Computed values

Er2PdSi3 (#191) | DFT (r2SCAN) | cell volume per atom: 18.9 Å3/atom
Na3LiNiSeO6 (#5) | r2SCAN+U | effective mass of electrons at an angle of 3° to [101]: 0.53 m₀ | effective electron mass in the b direction: 0.59 m₀ | effective mass of electrons at an angle of 6° to [10−1]: 0.60 m₀
ScMgAg (#189) | DFT (r2SCAN) | unscreened Drude plasma energy: 3.83 eV | lowest principal unscreened plasma frequency: 3.26 eV | position of the lowest plasmon resonance: 4.49 eV | width of the transparency window above the plasmon: 0.00 eV | LSPR quality factor −ε′/ε″ (λ = 633 nm): 0.71 | absorptance averaged over the solar spectrum in the opaque limit: 35 %
TiRu3 (#221) | optB88-vdW | lowest Γ-point phonon frequency excluding acoustic modes (imaginary reported as negative): 129.2 cm⁻¹
Cs2TaBr2Cl4 (#139) | r2SCAN+rVV10 | electron effective mass in the ab plane: 2.6 m₀ | electron effective mass along the c axis: 2.5 m₀
Ca2HoSbO6 (#146) | r2SCAN shifted to the HSE06 gap (remark: 4f levels left out) | threshold energy for direct absorption of 1 per micrometer: 5.85 eV | theoretical offset of the absorption onset above the band gap: 0.28 eV | threshold energy for direct absorption of 10 per micrometer: 6.25 eV | α at 589 nm (direct transitions only): 0.00 per μm | ideal solar cell efficiency for a 0.5 μm thick absorber with direct absorption only: 0.0 %
MnTa3S6 (#182) | DFT (r2SCAN) | absolute value of eQV_zz/h at the sulfur nucleus: 4.68 MHz | highest nuclear quadrupole resonance frequency of sulfur: 2.47 MHz
BaNb4O6 (#123), at 600 K | DFT (r2SCAN) (remark: metallic, and in good metals electrons carry most of the heat; by r2SCAN, their part is 29 W/(m K) at 300 K; the lattice part leaves out scattering by electrons, so may be too high) | phononic part of the thermal conductivity for heat flow along the crystallographic a axis: 6.3 W/(m K) | lattice thermal conductivity along [010]: 6.3 W/(m K) | κ_lat (c axis): 3.3 W/(m K)
AgInGa4Te8(100) slab (#5), terminated by Te (out of GaTe2), with GaTe (out of GaTe2) and Te beneath, from the bulk band edges | hybrid DFT (HSE06) | surface electron affinity (EA): 4.59 eV
Li4PbPdO6 (#5) | DFT (r2SCAN) | effective mass of holes at 15° to the bc-plane normal: 1.6 m₀ | hole effective mass at 15° from the c axis: 2.8 m₀ | hole mass along the b-axis: 16 m₀
ordered KLiTe0.5Se0.5 (#99) | r2SCAN+rVV10 | shortest Li–Se bond length: 2.69 Å | shortest Li–Te bond length: 2.80 Å | shortest K–Li bond length: 3.31 Å | shortest K–Se bond length: 3.38 Å
SmAuAs2 (Cmce) | DFT (r2SCAN) | real part of the relative permittivity at 633 nm: 10 | imaginary dielectric function ε2(633 nm): 20
Cu15Ti2V3S20 (#111) | DFT (r2SCAN) | hydrostatic bulk modulus: 42.5 GPa
Cu4Pt5IrTe11I4 (#12) | r2SCAN+rVV10 | bulk modulus B0: 38 GPa
Cu6RhF12 (#148) | r2SCAN+U | magnetic moment on the copper atom: 0.42 Bohr magnetons
Ca2PbO4 (calcium orthoplumbate) (#55) | DFT (r2SCAN) | average Bader charge of Ca: 1.58 e | average Bader charge of Pb: 2.05 e | average Bader charge of O: -1.30 e
La6Cu3Ni (#38) | HSE12s+SOC | theoretical band gap: 0.00 eV
Sc3Cu3Bi4 (I-43d) | DFT (r2SCAN) | average Bader volume of Sc: 13.0 Å3 | average Bader volume of Cu: 17.4 Å3 | average Bader volume of Bi: 31.2 Å3
MgPd3Au3 (P63/m) | DFT (r2SCAN) | unscreened Drude plasma energy: 4.72 eV | lowest principal unscreened plasma frequency: 4.02 eV | LSPR quality factor −ε′/ε″ (λ = 633 nm): 0.49 | absorptance averaged over the solar spectrum in the opaque limit: 34 % | daylight transmission at 10 nm thickness: 29 % | hyperbolic bandwidth: 0.00 eV
CoMo2Sb2O10 (#15) | r2SCAN+U | magnetic moment on the cobalt atom: 2.60 Bohr magnetons
TiTeSe4 (#10) | r2SCAN+rVV10 | valence band DOS mass: 0.23 m₀ | effective density of states for holes at T = 300 K: 2.9e+18 cm^-3 | ΔE(VB1–VB2): 0.55 eV
Ti3MoIr2 (#65) | DFT (r2SCAN) | cell volume per atom: 15.0 Å3/atom
BiCmBr6 (C2) | r2SCAN+rVV10 | average Bader volume of Bi: 21.7 Å3 | Bader basin volume averaged over Cm sites: 20.1 Å3 | average Bader volume of Br: 39.8 Å3
Mg3VH7 (#194) | DFT (r2SCAN) | saturation magnetic polarisation Js: 0.22 T | spin polarization at the Fermi level: -100 %